{"compound": "Co2 Cu1 Ru3", "space_group": "P3m1", "method": "DFT-r2SCAN", "remark": "another spin order may be lower", "total spin moment per formula unit [μB]": 3.66}
{"compound": "Cu1 Pt6 Te1", "space_group": "Fm-3m", "method": "r2SCAN+rVV10", "net magnetic moment per formula unit [μB]": 0.00}
{"compound": "rhombohedral divanadium trioxide", "method": "DFT-HSE06", "remark": "other calculations of this phase find no net moment", "net magnetic moment [μB/formula unit]": 4.0}
{"compound": "In1 Li4 Pt1", "space_group": "P6/mmm", "method": "DFT-r2SCAN", "total spin moment [μB per formula unit]": 0.00}
{"compound": "FeNbBr6", "space_group": "C2", "method": "r2SCAN+U", "net magnetic moment per formula unit [μB]": 3.00}
{"compound": "C3 Cr1 Si1 Ti1", "space_group": "P3m1", "method": "DFT-r2SCAN", "remark": "another spin order may be lower", "net magnetic moment [μB/formula unit]": 2.00}
{"compound": "KCaF3", "space_group": "Pnma", "method": "DFT-r2SCAN", "total spin moment [μB per formula unit]": 0.00}
{"compound": "Al1 Li1 Mg2 S4", "space_group": "I-4", "method": "DFT-r2SCAN", "net moment [μB per formula unit]": 0.00}
{"compound": "Ca2 N2 Ni1", "space_group": "I4/mmm", "method": "PBEsol+SOC", "total magnetic moment [μB/formula unit]": 0.00}
{"compound": "Al3 Fe1 Ho2", "space_group": "R-3m", "method": "r2SCAN+rVV10", "remark": "4f moments left out", "net moment [μB per formula unit]": 2.56}
{"compound": "BaPdAs2", "space_group": "Pmma", "method": "r2SCAN+rVV10", "total magnetic moment [μB per formula unit]": 0.00}
{"compound": "Au1 Cs8 In5 Tl6", "space_group": "R-3c", "method": "r2SCAN+rVV10", "magnetic moment per formula unit [μB]": 0.00}
{"compound": "Pt5 Sb1 Si1", "space_group": "P4/mmm", "method": "DFT-r2SCAN", "total spin moment [μB/formula unit]": 0.00}
{"compound": "Co1 Cr1 Mn1 Si1", "space_group": "F-43m", "method": "DFT-r2SCAN", "net magnetic moment per formula unit [μB]": 2.0}
{"compound": "Cr3 Mg16 S19", "space_group": "R3", "method": "DFT-r2SCAN", "remark": "the magnetic order is undecided", "net magnetic moment per formula unit [μB]": 12.00}
{"compound": "Ag1 Cu1 Hg1 Se4 Si1", "space_group": "I-4", "method": "DFT-HSE06", "net magnetic moment per formula unit [μB]": 0.00}